We ran DFT-PBEsol on LuCoIrGe2 (I-4m2) (+0.75% biaxial strain in the (001) plane) and found that its lowest zone-centre optic mode frequency (negative when imaginary) is 89.58 cm⁻¹. We ran harmonic phonons in HSE06 (as a correction to r²SCAN's) on rhombohedral MgPtO3 (No. 161) and found that its average phonon frequency (HSE06) is 419 cm⁻¹, its zero-point vibrational energy calculated with HSE06 is 77.9 meV atom⁻¹, its HSE06-calculated lowest vibrational frequency among modes that double the unit cell (negative for an unstable mode) is 113 cm⁻¹, its highest phonon wavenumber from the HSE06 hybrid functional is 708 cm⁻¹, its one-dimensional root-mean-square displacement of oxygen at 0 K (HSE06) is 0.049 Å and its HSE06 mean force constant of O is 271 N/m. We ran DFT (r2SCAN) on Sr2IrO3 (Immm) and found that its net spin moment is 0.00 μB/atom. When trigonal NiGa2Se4 (No. 164) is calculated with r²SCAN+rVV10 and PBEsol+U, the low-frequency dielectric constant is 11.1. When orthorhombic AuSn2 (No. 58) (+4.5% biaxial strain parallel to (010)) is calculated with rev-vdW-DF2 (remark: doubtful: it relaxed to a cell whose proportions differ from the given one's by over 8%), the lowest zone-centre optic mode frequency (negative when imaginary) is 40.82 cm⁻¹. When tetragonal ordered Hf0.5Ti0.5Pd3 (No. 123) is calculated with MGGAC (remark: doubtful: the average over energy may be far from the value at the Fermi level itself, and can even change the other way), the DOS within ~0.4 eV of E_F is 0.626 states/eV per atom. When Zr4AlSnN2 (P-6m2) is calculated with DFT (r2SCAN), the elastic modulus c11 is 262 GPa, the elastic modulus c12 is 81.7 GPa, the elastic modulus c13 is 104 GPa, the elastic modulus c33 is 258 GPa and the elastic modulus c44 is 107 GPa. When monoclinic AuGeAs2 (No. 12) (+3% biaxial strain parallel to (100)) is calculated with TM, the atomic volume is 20.5 Å³ per atom. We ran DFT (r2SCAN) on the niobium–phosphorus complex (Nb_W–P_Se) in 2H-tungsten diselenide (No. 194) and found that its trap level E_t − E_v (−1/0) is 0.11 eV and its trap level E_t − E_v (−2/−1) is 0.50 eV. When orthorhombic TaH (tantalum monohydride) (No. 66) is calculated with DFT (r2SCAN), the absorptive part of the interband relative permittivity at 0.5 eV is 29, the absorptive part of the interband relative permittivity at 0.75 eV is 34, the absorptive part of the interband relative permittivity at 1 eV is 35, the absorptive part of the interband relative permittivity at 1.25 eV is 27, the absorptive part of the interband relative permittivity at 1.5 eV is 23 and the absorptive part of the interband relative permittivity at 2 eV is 18. We ran DFT (r2SCAN) on Sr3CuSn3 (C2/m) and found that its total DOS at the Fermi energy calculated with SOC is 0.29 per eV per atom. When Na2PbBr4 (Cmmm) is calculated with HSEsol, the ε_∞ is 3.34, the lowest optical phonon frequency is 36 cm⁻¹ and the maximum phonon frequency ω_max is 176.4 cm⁻¹.